crystal & symmetry & method & result \\
\hline
HgCd3Se2Te2 & R3m & hybrid DFT (HSE06) & volume of the conventional unit cell (hexagonal axes) 771.9 Å³; number of formula units Z 3 \\
LiBe4Al & #216 & DFT (r2SCAN) & volume of the conventional unit cell 238.3 Å³; number of atoms in the cell 24; volume per atom 9.930 Å³ \\